Computed values

IrCo2NiGa4 (R-3m) by PBEsol (remark: other calculations of this phase find no net moment) → net magnetic moment 1.36 μB/formula unit
CrTiO3 (P-1) by r2SCAN+U → net magnetic moment 0.00 μB/formula unit
HoNiAl4 (Cmcm) by r²SCAN (remark: 4f moments left out) → net magnetic moment 0.00 μB/formula unit
Sr2CdMoS6 (I4/m, tetragonal) by PBEsol (remark: another spin order may be lower) → net magnetic moment 0.61 μB/formula unit
SrC2 (Cmce, orthorhombic) by HSE06+D3 → net magnetic moment 0.00 μB/formula unit
DyNiSb2 (P4/nmm, tetragonal) by MS-PBEl (remark: other calculations of this phase find no net moment) → net magnetic moment 4.82 μB/formula unit
AgGaSeS (Cc, monoclinic) by HSE06 → net magnetic moment 0.00 μB/formula unit
ErO(NO3) (Aem2) by r²SCAN (remark: 4f moments left out) → net magnetic moment 0.00 μB/formula unit